Simulation summary

formula	symmetry	theory	result
GeSiO4	I4_1md	PBEsol	volume of the conventional unit cell 207.2 Å³; number of formula units Z 4
Hf5MnRh4	P4/mmm	PBEsol	cell volume (10 atoms) 165.0 Å³; volume per atom 16.50 Å³
rock-salt ScSe	Fm-3m	TPSS	cell volume V 163.4 Å³; number of atoms in the cell 8
Be2Si2PAs3	C2	r²SCAN+D4	unit-cell volume 290.6 Å³; number of formula units Z 2; volume per atom 18.16 Å³
Sr2MnOS3	P1	r2SCAN	unit cell volume (77 atoms) 1762 Å³; volume per atom 22.88 Å³
Zr3ZnS	Cmcm	r2SCAN	conventional cell volume (Z = 4) 394.0 Å³
Na2CdSnS4	C2	vdW-DF3-opt2	cell volume V (16 atoms) 422.9 Å³
Cs2AgCoI5Cl	Cm	HSE06	unit-cell volume (20 atoms) 807.5 Å³
Hf3ZrRu4	Pmmm	PBEsol	cell volume V (8 atoms) 132.8 Å³
OsIr2ZnGa2Ge2	P-4n2	r2SCAN	unit cell volume 480.0 Å³; number of formula units Z 4
UReB4	Cmmm	r2SCAN	unit cell volume (24 atoms) 247.4 Å³
aluminium	Cmcm	PBE	unit cell volume (4 atoms) 70.68 Å³
ZnNiAl4O8	F-43m	r2SCAN	volume of the conventional unit cell 527.5 Å³; number of atoms in the cell 56
Ca2TiSnO6	Pmm2	SevenNet-l3i5 (machine-learned potential)	unit cell volume (Z = 1) 130.3 Å³
LaY5Ta2O14	C2/m	PBEsol	unit cell volume (44 atoms) 578.3 Å³
LiAgB2Se4	I-4	vdW-DF3-opt1	cell volume V (Z = 2) 288.8 Å³
Hf2MoN3	Immm	PET-MAD-S 1.6 (machine-learned potential)	cell volume V (12 atoms) 133.5 Å³; volume per atom 11.13 Å³
δ-WN	P-6m2	r²SCAN+rVV10	unit cell volume 20.41 Å³; number of atoms in the cell 2
HfV3Ga2C2	P3m1	PBEsol	volume of the unit cell 101.1 Å³; number of atoms in the cell 8
ZrTi3Si4	Pm	SevenNet-l3i5 (machine-learned potential)	unit cell volume 125.9 Å³; number of atoms in the cell 8
Mn3Co4Al	I4/mmm	r²SCAN+rVV10	cell volume V (16 atoms) 180.6 Å³
Y3InS	Pm-3m	r2SCAN	unit cell volume (5 atoms) 137.0 Å³
AgNi2Sn4	R-3m	r2SCAN	unit cell volume (hexagonal axes, 21 atoms) 417.3 Å³
γ-In2Se3	P61	r²SCAN+rVV10	unit cell volume (Z = 6) 866.1 Å³
NbV14W	Cmmm	r2SCAN	cell volume V 446.4 Å³; number of atoms in the cell 32
Sn3S5Te	P31m	r²SCAN+D3(BJ)	cell volume V (9 atoms) 224.2 Å³; volume per atom 24.91 Å³
monoclinic indium orthoniobate	-	PBEsol	conventional cell volume 144.5 Å³; number of atoms in the cell 12; volume per atom 12.04 Å³
TaS2	Fmm2	r²SCAN+D3(BJ)	cell volume (Z = 4) 235.9 Å³
Ca4Co3C5	P-1	r2SCAN	unit cell volume (Z = 1) 189.2 Å³; volume per atom 15.77 Å³
Y6C3Se2S	C2/m	vdW-DF3-opt1	unit cell volume 462.2 Å³; number of atoms in the cell 24
BaPt2BAs	I4mm	HSE06	unit cell volume (10 atoms) 200.4 Å³
Ti6O	P-31m	TPSS	unit cell volume (Z = 1) 105.2 Å³; volume per atom 15.03 Å³